Calculated properties

TiHf3N2(011) slab (Amm2, orthorhombic), Ti termination above N and, on the other side, Hf termination above N | r²SCAN | mean surface energy: 2.78 J/m² | mean tensile surface stress averaged over directions: 2.8 N/m
Ru2MnGe (Fm-3m), (111) surface, ending in Ge over Ru and, on the other side, ending in Ru over Mn | r²SCAN | mean surface energy: 2.65 J/m² | mean tensile surface stress averaged over directions: 1.3 N/m
Al8Cr4La(100) slab (I4/mmm, tetragonal), Al termination above Al and 4 Cr and, on the other side, LaAl4 termination above Al | r²SCAN | mean surface energy: 1.41 J/m² | mean tensile surface stress averaged over directions: 1.0 N/m
Bi3TaO7 (C2221), (001) surface, ending in Bi2O3 over O and, on the other side, ending in O over O and BiTa | r²SCAN | mean surface energy: 0.54 J/m² | mean tensile surface stress averaged over directions: 0.2 N/m
Mg2CoIr5B2 (P4/mbm), (001) surface, ending in Mg2CoB2 over 5 Ir and, on the other side, ending in 5 Ir over Mg2CoB2 | r²SCAN | mean surface energy: 2.72 J/m² | mean tensile surface stress averaged over directions: 1.9 N/m
Ir3Ca5O12(21-30) slab (P-62m, hexagonal), O (out of CaO2) termination above O, Ir (out of CaIr) and Ca and, on the other side, CaO termination above Ca (out of CaIr), O, CaO (out of CaO2) and CaIr | r²SCAN | mean surface energy: 1.58 J/m² | mean tensile surface stress averaged over directions: 0.5 N/m
Zn2Lu(101) slab (Imma, orthorhombic), Lu termination above Lu and, on the other side, 2 Zn termination above 2 Zn | r²SCAN | mean surface energy: 1.60 J/m² | mean tensile surface stress averaged over directions: 0.2 N/m
Al8Fe4La(110) slab (I4/mmm, tetragonal), 2 Al termination above 2 Al and 2 Fe and, on the other side, LaFe2 termination above 2 Al | r²SCAN | mean surface energy: 1.78 J/m² | mean tensile surface stress averaged over directions: 1.2 N/m
TiP-type zirconium monoarsenide(10-11) slab (P63/mmc, hexagonal), Zr termination above As and, on the other side, As termination above Zr and As | r²SCAN | mean surface energy: 1.35 J/m² | mean tensile surface stress averaged over directions: 0.8 N/m
AlB2-type zirconium diboride(0001) slab, Zr termination above 2 B and, on the other side, 2 B termination above Zr | r²SCAN | mean surface energy: 4.10 J/m² | mean tensile surface stress averaged over directions: 0.9 N/m
Zr9Pt11 (I4/m), (101) surface, ending in ZrPt over Pt and, on the other side, ending in ZrPt over Zr | r²SCAN | mean surface energy: 1.69 J/m² | mean tensile surface stress averaged over directions: 1.9 N/m
PdNiBa6(0001) slab (P-31c, trigonal), Ni termination above 3 Ba and, on the other side, 3 Ba termination above Pd | r²SCAN | mean surface energy: 0.47 J/m² | mean tensile surface stress averaged over directions: -0.2 N/m